Computed values

We ran r2SCAN+rVV10 on Ga–Si–In–Zn–O glass (23.6 at.% Ga, 9.3 at.% Si, 3.1 at.% In, 2.7 at.% Zn and 61.3 at.% O) (remark: a learned potential made the glass) and found that its vibrational entropy at 300 K is 2.20 k_B per atom and its zero-point energy is 78.9 meV/atom.

When non-crystalline FeZrB (atomic ratio Fe:Zr:B = 63:15:22) is calculated with r²SCAN (remark: a learned potential made the glass), the vibrational entropy at 300 K is 3.10 k_B per atom and the zero-point energy is 48.0 meV/atom.

When amorphous Sn77Zn13W10 oxide is calculated with r2SCAN+rVV10 (remark: a learned potential made the glass), the vibrational entropy at 300 K is 2.43 k_B per atom and the zero-point energy is 68.9 meV/atom.

We ran r2SCAN+rVV10 on Hf–Nb–Al–La–O glass (17.4 at.% Hf, 7.7 at.% Nb, 4.7 at.% Al, 3.7 at.% La and 66.6 at.% O) (remark: a learned potential made the glass) and found that its vibrational entropy at 300 K is 2.37 k_B per atom and its zero-point energy is 70.0 meV/atom.

When Al–Ge–Zr–La–O glass (13.1 at.% Al, 10.9 at.% Ge, 6.9 at.% Zr, 5.5 at.% La and 63.6 at.% O) is calculated with r2SCAN+rVV10 (remark: a learned potential made the glass), the vibrational entropy at 300 K is 2.14 k_B per atom and the zero-point energy is 76.9 meV/atom.

When Ta–Hf–Al–O glass (17.3 at.% Ta, 8.5 at.% Hf, 5.7 at.% Al and 68.6 at.% O) is calculated with r2SCAN+rVV10 (remark: a learned potential made the glass), the vibrational entropy at 300 K is 2.33 k_B per atom and the zero-point energy is 73.8 meV/atom.

We ran r2SCAN+rVV10 on In23.9Zn16.9Ga2.6O56.6 glass (remark: a learned potential made the glass) and found that its vibrational entropy at 300 K is 2.74 k_B per atom and its zero-point energy is 59.3 meV/atom.

We ran r2SCAN+rVV10 on amorphous Si74H26 at 1.986 g/cm³ (remark: a learned potential made the glass) and found that its vibrational entropy at 300 K is 2.07 k_B per atom and its zero-point energy is 97.1 meV/atom.

When Zr26.2Ta6.1O67.7 glass is calculated with r2SCAN+rVV10 (remark: a learned potential made the glass), the vibrational entropy at 300 K is 2.27 k_B per atom and the zero-point energy is 69.2 meV/atom.

When amorphous C71Si29 at 2.052 g/cm³ is calculated with r2SCAN+rVV10 (remark: a learned potential made the glass), the vibrational entropy at 300 K is 1.27 k_B per atom and the zero-point energy is 121 meV/atom.

We ran r²SCAN on non-crystalline FeCoB (atomic ratio Fe:Co:B = 50:24:26) (remark: a learned potential made the glass) and found that its vibrational entropy at 300 K is 2.84 k_B per atom and its zero-point energy is 53.0 meV/atom.

We ran r2SCAN+rVV10 on Si–Mg–O–N glass (38.8 at.% Si, 2.5 at.% Mg, 15.8 at.% O and 42.9 at.% N) (remark: a learned potential made the glass) and found that its vibrational entropy at 300 K is 1.31 k_B per atom and its zero-point energy is 109 meV/atom.

We ran r2SCAN+rVV10 on Al–Y–Zr–O glass (21.8 at.% Al, 15.8 at.% Y, 2 at.% Zr and 60.4 at.% O) (remark: a learned potential made the glass) and found that its vibrational entropy at 300 K is 2.03 k_B per atom and its zero-point energy is 77.2 meV/atom.

When Si–La–O glass (23.6 at.% Si, 11.6 at.% La and 64.7 at.% O) is calculated with r2SCAN+rVV10 (remark: a learned potential made the glass), the vibrational entropy at 300 K is 2.13 k_B per atom and the zero-point energy is 88.3 meV/atom.

We ran r2SCAN+rVV10 on Al–Si–Ca–O glass (22.6 at.% Al, 10.9 at.% Si, 5.4 at.% Ca and 61.1 at.% O) (remark: a learned potential made the glass) and found that its vibrational entropy at 300 K is 1.76 k_B per atom and its zero-point energy is 91.8 meV/atom.

When non-crystalline ZrZnCo (atomic ratio Zr:Zn:Co = 55:40:5) is calculated with r²SCAN (remark: a learned potential made the glass), the vibrational entropy at 300 K is 4.53 k_B per atom and the zero-point energy is 26.2 meV/atom.